Computed values

crystal; space group; case; method; remark; result
K2Li2ThO4; C2/m; -; MACE-MPA-0 (machine-learned potential); -; heat of formation -2.43 eV atom⁻¹
SrPt3Si2; P6/mmm; -; vdW-DF2; doubtful; DOS within ~0.2 eV of E_F 0.555 states/eV per atom
Mg2GeS4; I-42m; -; r2SCAN with spin–orbit coupling; -; "spin splitting of the valence band 9 meV; spin-splitting energy ΔE (CB) 0.00 meV"
KAgSeO4; P31c; -; r²SCAN; -; "number of 3p electrons per potassium atom in filled states 6.0; occupied K 3p band center relative to the valence band maximum -11.93 eV; number of 4d electrons per silver atom in filled states 9.9; occupied Ag 4d band center relative to the valence band maximum -1.14 eV; number of 4p electrons per selenium atom in filled states 1.4; occupied Se 4p band center relative to the valence band maximum -6.05 eV"
Y3Al4Ge2; C2/m; -; r²SCAN; -; "plasma energy 3.59 eV; v_F,rms 6.07 ×10⁵ m/s; electrical resistivity times electron MFP 24.6 ×10⁻¹⁶ Ω m²; lowest plasma frequency ω_p 3.08 eV; Drude plasma energy (maximum over directions) 3.98 eV; ρλ product along the best axis 21.4 ×10⁻¹⁶ Ω m²"
C4H12Co2N2O8P2; P-1; -; r2SCAN+U+rVV10; -; "electron effective mass m* (in-plane) 19 m0; electron density-of-states effective mass 9.4 m0; N_C (300 K) 7.2e+20 per cm³; energy offset of the next same-spin conduction band 0.08 eV; hole eff. mass 21 m0; in-plane hole effective mass m*_h,∥ 14 m0"
AuIn3Sn; C2/m; -; r²SCAN; -; "spectral width of the indefinite-permittivity range 0.00 eV; average interband dielectric loss factor ε″ over the 800–2500 nm band 77"
Sr3Pt4Ge4; Immm; -; r²SCAN; -; V/N 21.9 Å^3/atom
Fe4Rh3Pd2; C2/m; -; r²SCAN; -; m(Pd) 0.39 Bohr magnetons
PtNi2Ag3O6 (010) surface; C2/m; t_film = 9.0 Å; PBEsol+DMFT; -; "largest long-lived d-shell local moment in the paramagnetic state 1.828 Bohr magnetons; maximum equal-time d-shell moment 1.884 Bohr magnetons"
La2WO5; P42/m; -; r²SCAN; -; heat of formation -3.10 eV atom⁻¹
SrPdO3; C2221; -; r2SCAN shifted to the HSE06 gap; -; "n_a(589 nm) 2.74; index of refraction for b-polarized light (589 nm) 2.81; refractive index at 589 nm for light polarized along c 3.03"
Ag2InGaTe4; I-4; Ag vacancy, site 2a at 0 0 0, in the growth that favours it most; r2SCAN+rVV10 with HSE06 band edges; -; midgap formation energy -0.03 eV
ZrAuIn; F-43m; In vacancy; r2SCAN with HSE06 band edges; -; "ZPL energy for electron capture by the +2 charge state 0.47 eV; reorganisation energy λ for electron capture by a centre of charge +2 0.05 eV; vertical emission energy for radiative electron capture by the +2 state 0.42 eV; FWHM at 300 K of the luminescence from electron capture by a centre of charge +2 0.12 eV"
FeP3N6; P4_32_12; -; r2SCAN+rVV10; -; "ρ 3.25 g cm⁻³; energy relative to the most stable decomposition products 9 meV/atom; cohesion energy 4.83 eV atom⁻¹"
4H-SiC; -; C interstitial adjacent to a vanadium substitutional on Si; HSE; -; "acceptor ionization energy (0/1−) 2.00 eV; charge-state transition level (0/1−) under the CBM 1.14 eV"